First-principles data

Task: estimate the r²SCAN+rVV10 result for AgCl6KTh (#163).
Answer: unit cell volume (18 atoms) 559.4 Å³ and volume per atom 31.08 Å³

Q: What does GGA-PBEsol give for rock-salt scandium(III) nitride?
A: The unit cell volume is 89.08 Å³ and the number of formula units Z is 4.

Q: What does r²SCAN give for Sc2RuAl (Fm-3m)?
A: The unit-cell volume is 284.0 Å³ and the number of formula units Z is 4.

Task: estimate the r²SCAN result for Cu5Ga7Sc (#44).
Answer: volume of the conventional unit cell (26 atoms) 373.1 Å³ and volume per atom 14.35 Å³

Q: What does GGA-PBE give for Mg5Ga2 (pentamagnesium digallide) (#72)?
A: The volume of the conventional unit cell is 580.4 Å³ and the number of atoms in the cell is 28.

Q: What does r²SCAN give for AsGeMgP (#24)?
A: The volume of the conventional unit cell is 372.9 Å³, the number of atoms in the cell is 16 and the volume per atom is 23.30 Å³.

Q: What does r²SCAN+SOC give for MgHg5Se4Te2 (P3m1)?
A: The unit cell volume is 369.1 Å³ and the number of atoms in the cell is 12.

Q: What does r²SCAN+U give for BaF7V2 (#14)?
A: The cell volume is 545.2 Å³ and the number of atoms in the cell is 40.

Task: estimate the r²SCAN result for ordered Hf0.75Ti0.25O2 (#115).
Answer: unit cell volume 128.0 Å³ and number of atoms in the cell 12

Q: What does HSE give for CdCsP (#129)?
A: The unit-cell volume (6 atoms) is 182.7 Å³.

Q: What does r²SCAN+U give for CrLiO4Tc (#44)?
A: The cell volume is 291.8 Å³ and the number of atoms in the cell is 28.

Task: estimate the PET-OMat-S+D3(BJ) (machine-learned potential) result for SiSe2 (silicon(IV) selenide) (#164).
Answer: cell volume 64.34 Å³, number of formula units Z 1 and volume per atom 21.45 Å³

Task: estimate the EAM (force field) result for Pd7Pt3 (#38).
Answer: unit-cell volume (Z = 2) 293.7 Å³

Task: estimate the r²SCAN result for GaHfPd2 (#225).
Answer: conventional cell volume 259.2 Å³ and number of atoms in the cell 16

Task: estimate the r²SCAN result for GeO3Ru (#36).
Answer: volume of the conventional unit cell 1414 Å³ and number of atoms in the cell 140

Task: estimate the PET-OMat-S (machine-learned potential) result for Co2CuNb (#225).
Answer: conventional cell volume 201.3 Å³ and number of formula units Z 4